Simulation summary

When tetragonal PtRh₂Sb (P4/mmm) is calculated with DFT-r2SCAN, the electrons per atom (filled shells, Sb 5p) is 3.0 and the band centre from the Fermi level (filled shells, Sb 5p) is -5.60 eV.
When hexagonal Ga₃RuZr₂ (P6₃/mmc) is calculated with DFT-r2SCAN, the electrons per atom (filled shells, Zr 4d) is 3.0, the band centre from the Fermi level (filled shells, Zr 4d) is -2.02 eV, the electrons per atom (filled shells, Ru 4d) is 7.3, the band centre from the Fermi level (filled shells, Ru 4d) is -2.55 eV, the electrons per atom (filled shells, Ga 4s) is 1.0 and the band centre from the Fermi level (filled shells, Ga 4s) is -7.35 eV.
We ran DFT-r2SCAN on monoclinic barium gadolinium fluoride (C2/c) and found that its electrons per atom (filled shells, F 2p) is 5.7 and its band centre from the valence band top (filled shells, F 2p) is -1.43 eV.
When tetragonal Co₂FeTi₃ (P4/mmm) is calculated with DFT-r2SCAN, the electrons per atom (filled shells, Ti 3d) is 2.9, the band centre from the Fermi level (filled shells, Ti 3d) is -2.30 eV, the electrons per atom (filled shells, Fe 3d) is 6.9, the band centre from the Fermi level (filled shells, Fe 3d) is -2.00 eV, the electrons per atom (filled shells, Co 3d) is 7.8 and the band centre from the Fermi level (filled shells, Co 3d) is -2.59 eV.
We ran DFT-r2SCAN on monoclinic Nb₂Sc₂C₃ (C2/m) and found that its electrons per atom (filled shells, Sc 3d) is 1.8, its band centre from the Fermi level (filled shells, Sc 3d) is -2.30 eV, its electrons per atom (filled shells, Nb 4d) is 3.9, its electrons per atom (filled shells, C 2p) is 3.3 and its band centre from the Fermi level (filled shells, C 2p) is -3.35 eV.
We ran r2SCAN+U on monoclinic MnBi₁₂O₂₀ (C2) and found that its electrons per atom (filled shells, Bi 6s) is 1.7, its band centre from the valence band top (filled shells, Bi 6s) is -9.11 eV, its electrons per atom (filled shells, Bi 6p) is 1.4, its band centre from the valence band top (filled shells, Bi 6p) is -4.32 eV, its electrons per atom (filled shells, Mn 3d) is 4.9 and its band centre from the valence band top (filled shells, Mn 3d) is -4.08 eV.
We ran r2SCAN+rVV10 on orthorhombic RaCsP (Pnma) and found that its electrons per atom (filled shells, Cs 5p) is 6.0, its band centre from the valence band top (filled shells, Cs 5p) is -9.74 eV, its electrons per atom (filled shells, P 3p) is 4.9 and its band centre from the valence band top (filled shells, P 3p) is -0.71 eV.
When monoclinic BiRb₂CsCl₆ (P2₁/c) is calculated with r2SCAN+rVV10, the electrons per atom (filled shells, Cs 5p) is 6.0, the band centre from the valence band top (filled shells, Cs 5p) is -6.51 eV, the electrons per atom (filled shells, Rb 4p) is 6.0, the band centre from the valence band top (filled shells, Rb 4p) is -8.96 eV, the electrons per atom (filled shells, Bi 6s) is 2.0 and the band centre from the valence band top (filled shells, Bi 6s) is -8.60 eV.
When CaAg2SiTe4 (I-42m) is calculated with r2SCAN+rVV10, the electrons per atom (filled shells, Ag 4d) is 9.9, the band centre from the valence band top (filled shells, Ag 4d) is -3.86 eV, the electrons per atom (filled shells, Si 3p) is 2.5, the electrons per atom (filled shells, Te 5s) is 1.8, the band centre from the valence band top (filled shells, Te 5s) is -11.11 eV and the electrons per atom (filled shells, Te 5p) is 4.7.
When hexagonal ZrHfAs (P-62m) is calculated with DFT-r2SCAN, the electrons per atom (filled shells, Hf 5d) is 3.2, the band centre from the Fermi level (filled shells, Hf 5d) is -2.71 eV, the electrons per atom (filled shells, Zr 4d) is 3.2, the band centre from the Fermi level (filled shells, Zr 4d) is -2.30 eV, the electrons per atom (filled shells, As 4s) is 1.4 and the band centre from the Fermi level (filled shells, As 4s) is -12.50 eV.
When monoclinic C₈H₂CdCl₂O₄ (P2₁/c) is calculated with r2SCAN+rVV10, the electrons per atom (filled shells, O 2p) is 4.8, the band centre from the valence band top (filled shells, O 2p) is -3.41 eV, the electrons per atom (filled shells, Cl 3p) is 5.0 and the band centre from the valence band top (filled shells, Cl 3p) is -2.84 eV.
When hexagonal SnFe₃Ge₂ (P6/mmm) is calculated with DFT-r2SCAN, the electrons per atom (filled shells, Fe 3d) is 6.8, the band centre from the Fermi level (filled shells, Fe 3d) is -2.90 eV, the electrons per atom (filled shells, Sn 5s) is 1.5, the band centre from the Fermi level (filled shells, Sn 5s) is -8.14 eV, the electrons per atom (filled shells, Sn 5p) is 2.7 and the band centre from the Fermi level (filled shells, Sn 5p) is -3.62 eV.
We ran DFT-r2SCAN on hexagonal Ta₃YSe₆ (P6₃22) and found that its electrons per atom (filled shells, Y 4d) is 1.8, its electrons per atom (filled shells, Ta 5d) is 4.1, its band centre from the valence band top (filled shells, Ta 5d) is -3.19 eV, its electrons per atom (filled shells, Se 4p) is 4.4 and its band centre from the valence band top (filled shells, Se 4p) is -4.34 eV.
We ran DFT-r2SCAN on monoclinic RhCuBa₂O₆ (C2/m) and found that its electrons per atom (filled shells, Ba 5p) is 5.9, its band centre from the Fermi level (filled shells, Ba 5p) is -11.05 eV, its electrons per atom (filled shells, Cu 3d) is 9.0, its band centre from the Fermi level (filled shells, Cu 3d) is -3.43 eV, its electrons per atom (filled shells, Rh 4d) is 6.7 and its band centre from the Fermi level (filled shells, Rh 4d) is -4.60 eV.
We ran DFT-r2SCAN on tetragonal ZrInTe (P4/nmm) and found that its electrons per atom (filled shells, Te 5s) is 1.7, its band centre from the Fermi level (filled shells, Te 5s) is -11.78 eV, its electrons per atom (filled shells, Te 5p) is 4.3 and its band centre from the Fermi level (filled shells, Te 5p) is -3.49 eV.
When C8H10Cl6Mo2O5S (P-1) is calculated with r2SCAN+rVV10, the electrons per atom (filled shells, O 2p) is 4.5, the band centre from the valence band top (filled shells, O 2p) is -4.50 eV, the electrons per atom (filled shells, S 3p) is 1.3, the band centre from the valence band top (filled shells, S 3p) is -7.72 eV, the electrons per atom (filled shells, Cl 3p) is 5.3 and the band centre from the valence band top (filled shells, Cl 3p) is -2.51 eV.
We ran DFT-r2SCAN on Sr2Ca2Cu3GaO9 (Ima2) and found that its electrons per atom (filled shells, O 2p) is 5.2 and its band centre from the Fermi level (filled shells, O 2p) is -2.57 eV.
We ran DFT-r2SCAN on tetragonal Ga₄CuTi₅ (P4/mmm) and found that its electrons per atom (filled shells, Ga 4p) is 2.4 and its band centre from the Fermi level (filled shells, Ga 4p) is -3.29 eV.
When SrGaSn (P63/mmc) is calculated with DFT-r2SCAN, the electrons per atom (filled shells, Ga 4s) is 1.3, the band centre from the Fermi level (filled shells, Ga 4s) is -6.75 eV, the electrons per atom (filled shells, Ga 4p) is 2.4, the band centre from the Fermi level (filled shells, Ga 4p) is -3.06 eV, the electrons per atom (filled shells, Sn 5s) is 1.4 and the band centre from the Fermi level (filled shells, Sn 5s) is -7.76 eV.
We ran DFT-r2SCAN on hexagonal Nb₂Ba₄O₉ (P6₃/m) and found that its electrons per atom (filled shells, Ba 5p) is 5.9, its band centre from the valence band top (filled shells, Ba 5p) is -10.58 eV, its electrons per atom (filled shells, Nb 4d) is 2.6, its band centre from the valence band top (filled shells, Nb 4d) is -3.02 eV, its electrons per atom (filled shells, O 2p) is 5.1 and its band centre from the valence band top (filled shells, O 2p) is -1.63 eV.
We ran DFT-r2SCAN on monoclinic NpPbLiO₅ (C2/c) and found that its electrons per atom (filled shells, Pb 6s) is 1.9, its band centre from the valence band top (filled shells, Pb 6s) is -5.13 eV, its electrons per atom (filled shells, Pb 6p) is 0.8, its band centre from the valence band top (filled shells, Pb 6p) is -2.81 eV, its electrons per atom (filled shells, Np 6d) is 1.7 and its band centre from the valence band top (filled shells, Np 6d) is -3.43 eV.
We ran DFT-r2SCAN on hexagonal Ga₂Ni₄ZrY (P-6m2) and found that its electrons per atom (filled shells, Y 4d) is 2.1, its band centre from the Fermi level (filled shells, Y 4d) is -2.33 eV, its electrons per atom (filled shells, Zr 4d) is 3.1, its band centre from the Fermi level (filled shells, Zr 4d) is -2.54 eV, its electrons per atom (filled shells, Ni 3d) is 8.9 and its band centre from the Fermi level (filled shells, Ni 3d) is -1.99 eV.
We ran r2SCAN+rVV10 on monoclinic C₁₂H₁₁N₃O₄ (P2₁) and found that its electrons per atom (filled shells, C 2p) is 2.7, its band centre from the valence band top (filled shells, C 2p) is -5.03 eV, its electrons per atom (filled shells, H 1s) is 0.6, its band centre from the valence band top (filled shells, H 1s) is -6.40 eV, its electrons per atom (filled shells, O 2p) is 4.5 and its band centre from the valence band top (filled shells, O 2p) is -3.29 eV.
When hexagonal InPdTh (P-62m) is calculated with DFT-r2SCAN, the electrons per atom (filled shells, In 5s) is 1.1, the band centre from the Fermi level (filled shells, In 5s) is -5.86 eV, the electrons per atom (filled shells, In 5p) is 2.2 and the band centre from the Fermi level (filled shells, In 5p) is -2.39 eV.